* U₂Co₂Sn intermetallic (#127): DFT (r2SCAN) unit cell volume (10 atoms) 187.0 Å³
* MoCo₂Ni intermetallic (#139): DFT-PBEsol cell volume V 89.91 Å³, number of atoms in the cell 8
* face-centered cubic elemental silver: DFT-PBE cell volume V 72.15 Å³, number of atoms in the cell 4
* MgLi₂SiTe₄ (#121): r2SCAN+SOC cell volume V 486.5 Å³, number of formula units Z 2, volume per atom 30.40 Å³
* LuNiSn intermetallic (#62): DFT (r2SCAN) unit cell volume (12 atoms) 230.3 Å³, volume per atom 19.19 Å³
* PbHg₃Te₄ (lead mercury telluride) (#6): PET-MAD-S 1.6 (machine-learned potential) unit-cell volume 305.7 Å³, number of atoms in the cell 8
* antifluorite dimagnesium carbide: DFT-PBEsol cell volume V (12 atoms) 159.5 Å³
* Ti5S8 (C2/m): DFT-PBE cell volume 473.7 Å³, number of atoms in the cell 26
* chalcopyrite AgGaSe2 (I-42d): DFT-PBEsol cell volume V 391.3 Å³, number of formula units Z 4
* Sc4O (Pm-3m): DFT-PBEsol unit cell volume 90.56 Å³, number of formula units Z 1
* KCaBrCl₄ (#62): HSEsol cell volume 919.8 Å³, number of formula units Z 4, volume per atom 32.85 Å³
* Rb₂Na₂MgZn₃P₄ (#42): PET-OMAD-S (machine-learned potential) volume of the unit cell 1099 Å³, number of formula units Z 4